DFT results

O11Sc2Si4 [C2] by r2SCAN meta-GGA → magnetic moment 0.00 μB/formula unit